Computed values

tetragonal BiMg2RbTe in I4mm, No. 107, temperature: 300 by Boltzmann equation in r2SCAN+rVV10 => mean phonon thermal conductivity κph at 300 K calculated using r2SCAN with van der Waals corrections 1.49 W/m·K
rhombohedral BeK4Sb2 in R-3m, No. 166 by Boltzmann equation in r2SCAN+rVV10 => mean phonon thermal conductivity κph at 300 K calculated using r2SCAN with van der Waals corrections 1.11 W/m·K